Crystal; Space group; Theory; Result
ordered RbBa0.5Ca0.5Br3; P2_1/c, no. 14; r2SCAN+rVV10; "number of 4p electrons per rubidium atom in filled states 6.0; occupied Rb 4p band center relative to the valence band maximum -8.75 eV; number of 5p electrons per barium atom in filled states 6.0; occupied Ba 5p band center relative to the valence band maximum -10.78 eV; number of 4p electrons per bromine atom in filled states 5.8; occupied Br 4p band center relative to the valence band maximum -0.69 eV"
NaCuPaS3; Cmcm, no. 63; DFT (r2SCAN); "energy above the convex hull 14 meV atom⁻¹; crystal binding energy relative to isolated atoms 4.82 eV/atom; mass per unit volume 5.18 g/cc; SOC-corrected formation energy -1.444 eV/atom"
MgW4O12; P1, no. 1; r2SCAN+U shifted to the HSE06 gap; "principal index of refraction at λ = 589 nm with vibration direction 12° from c 1.97; RI at 589 nm (vibration direction 24° from a) 2.13; refractive index for 589 nm light polarised at an angle of 26° to the b-axis 2.21"
Ca2GaSn2; C2/m, no. 12; DFT (r2SCAN); "number of 4s electrons per gallium atom in filled states 1.3; band center ε_4s − EF of occupied Ga states -6.71 eV; number of 4p electrons per gallium atom in filled states 2.4; band center ε_4p − EF of occupied Ga states -3.46 eV; number of 5s electrons per tin atom in filled states 1.5; band center ε_5s − EF of occupied Sn states -7.43 eV"